{"formula": "intermetallic Y2Cu3InGa4", "sg": "P-4m2, #115", "xc": "r²SCAN", "interband ε2 (0.5 eV)": 68, "interband ε2 (0.75 eV)": 34, "interband ε2 (1 eV)": 20, "interband ε2 (1.25 eV)": 19, "interband ε2 (1.5 eV)": 18, "interband ε2 (2 eV)": 17}
{"formula": "nickel indium telluride Ni2InTe3", "sg": "P-3m1, #164", "xc": "r²SCAN+rVV10", "interband ε2 (3 eV)": 12, "interband ε2 (5 eV)": 7.0}
{"formula": "magnesium manganese tantalum nitride Mg4MnTa3N8", "sg": "R-3m, #166", "xc": "r²SCAN", "interband ε2 (0.5 eV)": 10, "interband ε2 (0.75 eV)": 5.2, "interband ε2 (1 eV)": 3.4, "interband ε2 (1.25 eV)": 1.2, "interband ε2 (1.5 eV)": 1.3, "interband ε2 (2 eV)": 2.2}
{"formula": "palladium copper germanide PdCu5Ge2", "sg": "Pbam, #55", "xc": "r²SCAN", "interband ε2 (3 eV)": 7.8, "interband ε2 (5 eV)": 7.7}
{"formula": "intermetallic SrMgPt2Al2", "sg": "P-3m1, #164", "xc": "r²SCAN", "interband ε2 (3 eV)": 13, "interband ε2 (5 eV)": 4.9}
{"formula": "intermetallic TiW", "sg": "P4/nmm, #129", "xc": "r²SCAN", "interband ε2 (0.5 eV)": 40, "interband ε2 (0.75 eV)": 39, "interband ε2 (1 eV)": 41, "interband ε2 (1.25 eV)": 29, "interband ε2 (1.5 eV)": 28, "interband ε2 (2 eV)": 25}
{"formula": "intermetallic FePdPtAu", "sg": "P4mm, #99", "xc": "r²SCAN", "interband ε2 (3 eV)": 13, "interband ε2 (5 eV)": 5.4}
{"formula": "Li6Au5Cd", "sg": "Immm", "xc": "r²SCAN", "interband ε2 (3 eV)": 4.1, "interband ε2 (5 eV)": 2.8}
{"formula": "Cs2Zn3GeAs4", "sg": "C222, #21", "xc": "r²SCAN+rVV10", "interband ε2 (3 eV)": 8.3, "interband ε2 (5 eV)": 13}
{"formula": "Y3SiS2", "sg": "Immm, #71", "xc": "r²SCAN", "interband ε2 (3 eV)": 7.6, "interband ε2 (5 eV)": 6.0}
{"formula": "intermetallic CaLa2In3", "sg": "P-3m1, #164", "xc": "r²SCAN", "interband ε2 (0.5 eV)": 39, "interband ε2 (0.75 eV)": 29, "interband ε2 (1 eV)": 30, "interband ε2 (1.25 eV)": 30, "interband ε2 (1.5 eV)": 30, "interband ε2 (2 eV)": 26}
{"formula": "holmium osmium boride HoOsB2", "sg": "Pnma, #62", "xc": "r²SCAN", "interband ε2 (0.5 eV)": 60, "interband ε2 (0.75 eV)": 26, "interband ε2 (1 eV)": 17, "interband ε2 (1.25 eV)": 16, "interband ε2 (1.5 eV)": 21, "interband ε2 (2 eV)": 19}
{"formula": "strontium bismuth phosphide Sr4BiP2", "sg": "I-42d, #122", "xc": "r²SCAN+rVV10", "interband ε2 (0.5 eV)": 23, "interband ε2 (0.75 eV)": 8.6, "interband ε2 (1 eV)": 7.1, "interband ε2 (1.25 eV)": 3.3, "interband ε2 (1.5 eV)": 1.5, "interband ε2 (2 eV)": 0.19}
{"formula": "intermetallic Rh7Al", "sg": "Fm-3m, #225", "xc": "r²SCAN", "interband ε2 (3 eV)": 12, "interband ε2 (5 eV)": 5.2}
{"formula": "SnSiP", "sg": "Cmcm, #63", "xc": "r²SCAN+rVV10", "interband ε2 (0.5 eV)": 5.6, "interband ε2 (0.75 eV)": 4.4, "interband ε2 (1 eV)": 7.4, "interband ε2 (1.25 eV)": 11, "interband ε2 (1.5 eV)": 16, "interband ε2 (2 eV)": 17}
{"formula": "intermetallic BaMgGa2Sn2", "sg": "P-3m1, #164", "xc": "r²SCAN", "interband ε2 (3 eV)": 12, "interband ε2 (5 eV)": 5.7}
{"formula": "magnesium cobalt germanide Mg2CoGe", "sg": "P6_3/mmc, #194", "xc": "r²SCAN", "interband ε2 (0.5 eV)": 7.4, "interband ε2 (0.75 eV)": 31, "interband ε2 (1 eV)": 19, "interband ε2 (1.25 eV)": 15, "interband ε2 (1.5 eV)": 23, "interband ε2 (2 eV)": 14}
{"formula": "CaCu5-type YFe5", "sg": "P6/mmm", "xc": "r²SCAN", "interband ε2 (0.5 eV)": 48, "interband ε2 (0.75 eV)": 43, "interband ε2 (1 eV)": 32, "interband ε2 (1.25 eV)": 30, "interband ε2 (1.5 eV)": 22, "interband ε2 (2 eV)": 19}
{"formula": "zirconium niobium nitride ZrNb2N", "sg": "P4/nmm, #129", "xc": "r²SCAN", "interband ε2 (3 eV)": 11, "interband ε2 (5 eV)": 11}
{"formula": "intermetallic ZrInBi", "sg": "I4/mmm, #139", "xc": "r²SCAN+rVV10", "interband ε2 (3 eV)": 19, "interband ε2 (5 eV)": 8.9}
{"formula": "Y3RuIn3Sn2", "sg": "P-62m", "xc": "r²SCAN", "interband ε2 (3 eV)": 21, "interband ε2 (5 eV)": 7.5}
{"formula": "intermetallic Zr5Mn4Ni", "sg": "P4/mmm, #123", "xc": "r²SCAN", "interband ε2 (3 eV)": 12, "interband ε2 (5 eV)": 8.4}
{"formula": "intermetallic Hf5CuSn3", "sg": "P6_3/mcm, #193", "xc": "r²SCAN", "interband ε2 (3 eV)": 14, "interband ε2 (5 eV)": 12}
{"formula": "strontium nickel phosphide SrNiP", "sg": "P6_3/mmc, #194", "xc": "r²SCAN", "interband ε2 (3 eV)": 4.9, "interband ε2 (5 eV)": 4.9}